* 1T-tantalum(IV) telluride (P-3m1): r²SCAN+rVV10 density ρ 8.83 g cm⁻³, decomposition energy ΔE_d (compound minus competing phases) 39 meV atom⁻¹, E_coh 4.84 eV/atom, electronic density of states at the Fermi level N(E_F) 0.59 per eV per atom; vs experiment: TaTe2 (phase not stated): density = 9.4 g/cm³ (monoclinic)
* Hf5N5O2 (C2/m), neutral N vacancy (site 2 of 3), supercell size: 36 atoms: r2SCAN DOS within ~0.4 eV of E_F 0.123 states/eV per atom
* diamond cubic Si (Fd-3m), (111) surface, 12.6 Å film, hydrogen-capped: HSE06 surface electron affinity (EA) 3.5 eV
* OsSb2 (Pnnm): PBEsol m_h* (harmonic average over directions) 0.410 m_e
* Mg2BaN2 (P-3m1): diffusion Monte Carlo on cohesion (with LDA's fixed nodes, against r²SCAN) cohesive energy correction ΔE_coh from diffusion quantum Monte Carlo -0.13 eV/atom
* FeSr2LiN2 (P42/mnm): r2SCAN formation energy per atom -0.6 eV/atom
* Ba3GeO (R-3c): r2SCAN TDDFT absorption depth at 30.4 nm 56.3 nm, TDDFT absorption depth at 58.4 nm 10.2 nm, 30.4 nm reflectivity calculated with time-dependent DFT 0.59 %, 58.4 nm reflectivity calculated with time-dependent DFT 5.1 %
* B1 muriate of potash: PBEsol density ρ 2.030 g cm⁻³, average distance from each atom to its closest neighbor 3.124 Å, unit-cell edge length a 6.249 Å, mean distance between the potassium site and the 6 closest atoms 3.124 Å; vs experiment: density = 1984 kg/m³ (sylvine), a = 6.28 Å (298 K, x-ray diffraction)